DFT results

formula	theory	remark	work function of the contact [eV]
monolayer Sb₂Te₃ contacted by TaN(100)	r2SCAN+rVV10	the sheet didn't stay whole	3.09